First-principles data

Q: What does r2SCAN+rVV10 give for Hg2S3Zn (Cmc21, #36) (remark: the crystal is unstable)?
A: The energy to release solid elemental sulfur is 0.39 eV per S atom.